{"formula": "GdTl3", "sg": "Pm-3m", "xc": "DFT-r2SCAN", "energy above hull (E_hull) [meV per atom]": 0.0, "energy of cohesion [eV atom⁻¹]": 2.87, "electronic density of states at the Fermi level N(EF) [per eV per atom]": 0.52, "unrenormalized Sommerfeld coefficient γ0 [mJ/(mol K²)]": 4.92, "ρ [g/cm³]": 11.94, "formation energy with SOC [eV atom⁻¹]": -0.345, "observed": "formation enthalpy -35.22 kcal/mol (AuCu3 type, 298 K, DTA)"}